Cs3B13H16 (space group #195) by r2SCAN => enthalpy of formation -0.40 eV per atom
CaCN2(01-12) covered by Bi4Se3(0001) by r2SCAN+rVV10 with HSE06 band edges (remark: this method failed a lab check: a barrier's change between two metals on one substrate) => electron injection barrier 4.21 eV, hole injection barrier 0.64 eV
Sn2La2O7 pyrochlore, XPS O 1s signal by HSE06 => core-level-to-VBM binding energy difference 526.39 eV
ZnAu2Pd (space group #139) by r2SCAN => σ_abs/V for a small spherical nanoparticle in water at λ = 400–700 nm 23 μm²/μm³, σ_abs/V for a small spherical nanoparticle in water at λ = 700–1350 nm 4.6 μm²/μm³
AgAlSe2(110)/CdGeAs2(110) heterostructure, coincidence cell 3 by r2SCAN+rVV10 with dielectric-dependent hybrid r2SCAN band edges (remark: this method missed its lab check) => valence band offset ΔE_v (positive if lower in CdGeAs2) -1.28 eV, conduction band offset ΔE_c (positive if lower in CdGeAs2) 1.05 eV
CsSmC2O6 (space group #15), substitutional Cl impurity at the O site (Cl_O), 8f site at (0.09, 0.38, 0.1), most favorable growth conditions for the defect by r2SCAN with HSE06 band edges => formation energy with the Fermi level at midgap 2.96 eV
Nb2B (space group #140) by r2SCAN => B quadrupolar coupling constant C_Q (absolute value) 1.36 MHz, highest nuclear quadrupole resonance frequency of boron 0.678 MHz
TbHo3S6 (space group P21/m), F on S's site, site 2e at 0.81 0.25 0.25 by HSE06 (remark: 4f levels left out) => trap level E_t − E_v (+/0) 1.86 eV, trap depth E_c − E_t (+/0) 0.04 eV
GaAu4Mg3 (space group #123) by r2SCAN => elastic constant C11 150 GPa, elastic constant C12 51.1 GPa, elastic constant C13 89.8 GPa, elastic constant C33 112 GPa, elastic constant C44 47.5 GPa, elastic constant C66 9.7 GPa
tetragonal SiS2, -0.8% (100) biaxial strain by GLLB-SC => calculated bandgap energy 5.26 eV
GeSb4S7 (space group #11), substitutional Ho impurity at the Sb site (Ho_Sb), 2e site at (0.85, 0.25, 0.45), most favorable growth conditions for the defect by r2SCAN+rVV10 with HSE06 band edges (remark: further charges may be stable) => formation energy E_f of the defect with charge +2 for a Fermi level at the top of the valence band 0.27 eV, formation energy E_f of the defect with charge 0 for a Fermi level at the top of the valence band 0.40 eV, formation energy E_f of the defect with charge -1 for a Fermi level at the top of the valence band 2.15 eV, formation energy E_f of the defect with charge -2 for a Fermi level at the top of the valence band 3.35 eV
AuGeP2 (space group #122), neutral missing P atom (v_P), 32-atom simulation cell, with respect to the elemental phases by r2SCAN => energy of formation 1.23 eV
Zn2Hg2STe3 (space group #160) by Stillinger-Weber (force field) => isotropic shear modulus μ (Hill approximation) 16.44 GPa, Young's modulus (Voigt–Reuss–Hill average) 44.61 GPa, elastic constant C11 69.60 GPa, elastic constant C12 40.55 GPa, elastic constant C13 40.53 GPa, elastic constant C33 88.01 GPa
FeLi2SiO4 (space group #31) by r2SCAN+U and HSE06 => elastic constant C44 36.3 GPa, elastic constant C55 49.5 GPa, elastic constant C66 48.2 GPa
PtAlRhO6 (space group P-31c) by HSE06 => max. abs. magnetic moment per Rh atom (within atomic spheres) 0.53 μ_B, max. abs. magnetic moment per O atom (within atomic spheres) 0.19 μ_B, max. abs. magnetic moment per Pt atom (within atomic spheres) 0.15 μ_B
monoclinic HfO2 (space group P21/c), neutral O vacancy, site 4e at 0.05 0.74 0.52, O-rich by r2SCAN => formation energy without structural relaxation 6.82 eV, change in net magnetisation 0.0 μ_B
Ir2VTiCa (space group #119) by r2SCAN => main component V_zz of the EFG tensor at Ca 1.72 ×10²¹ V/m², Ca-site field-gradient asymmetry parameter 0.00, Ca quadrupolar coupling constant C_Q (absolute value) 1.70 MHz, highest nuclear quadrupole resonance frequency of calcium 0.364 MHz, main component V_zz of the EFG tensor at Ti 4.88 ×10²¹ V/m², Ti-site field-gradient asymmetry parameter 0.00
BiInAgCo (space group #31), -0.75% uniaxial deformation along [100] by r2SCAN => a-axis length 3.293 Å, b-axis length 7.133 Å, lattice parameter c 6.970 Å, mass density 9.952 g/cm³, average nearest-neighbor distance ⟨d_NN⟩ 2.663 Å, shortest bond length from In to its first coordination sphere 2.634 Å
Y2VMnC3 (space group C2/m), double counting: fixed, bands: r2scan, kelvin: 600 by r2SCAN+DMFT at 600 K with a fixed double counting, paramagnetic => E_g (DMFT, paramagnetic) 0.0 eV, largest persistent on-site moment along one axis in the paramagnetic DMFT solution 0.69 μ_B, largest equal-time local moment along one axis in DMFT 2.06 μ_B
Cu2Al6O5(BO3)4 (space group Cm) by r2SCAN+U => magnetization M 0.00 Bohr magnetons per atom
Cs2SrVCl6 (space group Fm-3m) by HSE06 => max. abs. magnetic moment per V atom (within atomic spheres) 2.50 μ_B
GaCrTeO6 (space group P42nm), at 600 K by r2SCAN+U => phonon frequency below which 50% of the heat is carried for a grain size of 100 nm 119 cm^-1, phonon frequency below which 90% of the heat is carried for a grain size of 100 nm 257 cm^-1
wurtzite-derived ZnSiN2 by r2SCAN with independent particles and HSE06's gap, where absorption reaches 1 per μm (remark: by direct transitions alone, 0.42 eV above the indirect gap) => photon energy at which the absorption coefficient reaches 1 μm⁻¹ 5.24 eV
CdMgCaF6 (space group #102) by r2SCAN => d_NN(Mg–F) 2.00 Å, d_NN(Cd–F) 2.21 Å, d_NN(Ca–F) 2.23 Å